Computed values

Q: What does r2SCAN give for Co2Cu3N3Sr2 (Pc)?
A: The volume of the unit cell (40 atoms) is 572.4 Å³ and the volume per atom is 14.31 Å³.

Task: estimate the r2SCAN result for OsTa3 (P4/mmm).
Answer: unit cell volume 67.56 Å³ and number of atoms in the cell 4